Within derived from HSE06, and from the study of doping limits (r2SCAN, against HSE06's band edges), Mg2 O3 Zn1 [#71] is found to have a span between the two doping limits of 3.56 eV.
Au2 O4 Zn1 [#70] was studied in derived from HSE06, and from the study of doping limits (r2SCAN, against HSE06's band edges), where its span between the two doping limits equals 1.15 eV.